Simulation summary

When Ti2MoGe6 [C222] is calculated with DFT-LDA, the cell volume is 267.4 Å³ and the number of atoms in the cell is 18.
We ran TM on CsKAg2O4 [C2] and found that its cell volume V (16 atoms) is 354.2 Å³.
When magnesium niobate [P-421m] is calculated with SevenNet-0 (machine-learned potential), the conventional cell volume is 217.2 Å³, the number of formula units Z is 2 and the volume per atom is 12.07 Å³.
We ran DFT (PBEsol) on Cs4SnS4 [P-43m] and found that its cell volume V (9 atoms) is 332.1 Å³.